Computed values

1. Ti₈C₂N₅ in #92, Cu as a dilute alloying solute: r²SCAN volume change per Cu solute atom 8.5 Å^3